First-principles data

compound  symmetry  functional  remark  result
ZnCdCa  Ima2, #46  PBE  -  volume of the unit cell (12 atoms) 288.6 Å³
RaSr7Nb16O32  Cm  r2SCANh  -  unit cell volume 1512 Å³; number of formula units Z 2
NbTaB2  Cc, #9  PET-OMat-S (machine-learned potential)  -  unit cell volume 366.9 Å³; number of formula units Z 8
Fe2LaAsN  Cmcm, #63  MACE-MPA-0 (machine-learned potential)  -  unit cell volume (20 atoms) 289.0 Å³
Al3MoZr2  Cmcm, #63  r2SCAN  -  cell volume 429.6 Å³; number of atoms in the cell 24
Al6Ni3Rh2Ru  Pmm2, #25  PBEsol  -  cell volume V 150.2 Å³; number of formula units Z 1
Sc4P3S  Cmmm, #65  r2SCAN  -  unit cell volume (16 atoms) 296.3 Å³
Sc4Rb3CsS8  R3m, #160  HSE06  -  unit-cell volume (hexagonal axes) 1191 Å³; number of formula units Z 3
Zn7MgO8  R3m, #160  SevenNet-l3i5+D3(BJ) (machine-learned potential)  -  unit cell volume (hexagonal axes) 581.0 Å³; number of formula units Z 3
Pt4NiLa  P6/mmm, #191  r2SCAN  -  cell volume 213.0 Å³; number of atoms in the cell 12
LuSiBr6  P-31m, #162  r2SCAN+rVV10  -  unit-cell volume (Z = 2) 534.6 Å³; volume per atom 33.41 Å³
A15 AuV3  -  r2SCAN  -  volume of the conventional unit cell 113.4 Å³; number of formula units Z 2
ZnMg3Ba4Ge4  Imm2, #44  SevenNet-0 (machine-learned potential)  -  unit cell volume 741.6 Å³; number of formula units Z 2
Co2GaV  P4/mmm, #123  r2SCAN  -  unit-cell volume 47.05 Å³; number of atoms in the cell 4
Zn3Hg2Cd2Te7  R3m, #160  r2SCAN+rVV10  -  unit cell volume (hexagonal axes, Z = 3) 1335 Å³; volume per atom 31.80 Å³
BiFeO4  P2/c, #13  r2SCAN+U  -  cell volume V (12 atoms) 169.7 Å³
SnMg4GeO8  Cm, #8  rigid-ion Morse (force field)  -  volume of the unit cell (28 atoms) 285.8 Å³
demicheleite-(I) (bismuth sulfoiodide)  -  optB86b-vdW  -  volume of the conventional unit cell 367.7 Å³; number of formula units Z 4
Zn2CaO3  Immm, #71  r2SCAN  -  unit-cell volume 137.7 Å³; number of formula units Z 2; volume per atom 11.48 Å³
AuLuGe  F-43m, #216  r2SCAN  -  unit cell volume (Z = 4) 261.7 Å³; volume per atom 21.81 Å³
InTi2C  P63/mmc, #194  PBEsol, at 300 K with vibrations, on the crystal relaxed again in that  -  cell volume V (8 atoms) 118.5 Å³
Fe5Al2  R-3m  SevenNet-0 (machine-learned potential)  -  cell volume V (hexagonal axes, 21 atoms) 251.4 Å³; volume per atom 11.97 Å³
GaAu2BaGe  I-4m2, #119  PET-MAD-S 1.6 (machine-learned potential)  -  unit cell volume 231.3 Å³; number of formula units Z 2; volume per atom 23.13 Å³
SnAlHf6  Pm-3, #200  r2SCAN  -  conventional cell volume (Z = 1) 168.0 Å³; volume per atom 21.00 Å³
Sn3PbSe2Te2  I4/mmm  MACE-MPA-0 (machine-learned potential)  -  volume of the conventional unit cell 495.4 Å³; number of formula units Z 2
AlV2  I4/mmm, #139  OFR2  -  volume of the unit cell (Z = 2) 83.14 Å³
Ni2Co3Mn3  Immm, #71  r2SCAN  doubtful  volume of the conventional unit cell (Z = 2) 187.0 Å³
Ag3Cd2AsO6  C2/m  r2SCAN  -  volume of the unit cell (24 atoms) 337.7 Å³
HfSnGe2  P-4m2, #115  LAK  -  unit cell volume 122.6 Å³; number of atoms in the cell 4
Ta2FeSe6  C2/m, #12  r2SCAN+rVV10  -  unit cell volume 396.7 Å³; number of formula units Z 2; volume per atom 22.04 Å³
MgCaSrPSb  Cmc21, #36  PBEsol  -  volume of the conventional unit cell (Z = 4) 555.1 Å³; volume per atom 27.75 Å³
tin disulfide  P21, #4  rVV10  -  cell volume V (Z = 4) 348.8 Å³; volume per atom 29.07 Å³